{"formula": "Sr₂LuCrO₆", "sg": "C2/m, #12", "xc": "r2SCAN+U shifted to the HSE06 gap", "refractive index extrapolated to infinite wavelength": 2.50, "high-frequency relative permittivity": 6.23, "589 nm refractive index": 2.61, "birefringence Δn at long wavelengths": 0.253, "optical anisotropy Δn (589 nm)": 0.297, "direct absorption onset at α = 1 μm⁻¹ [eV]": 1.76}
{"formula": "Na₄SrBr₆", "sg": "Cmcm, #63", "xc": "r2SCAN+rVV10 shifted to the HSE06 gap", "refractive index extrapolated to infinite wavelength": 1.74, "high-frequency relative permittivity": 3.01, "589 nm refractive index": 1.77, "birefringence Δn at long wavelengths": 0.013, "optical anisotropy Δn (589 nm)": 0.013, "Abbe value": 36}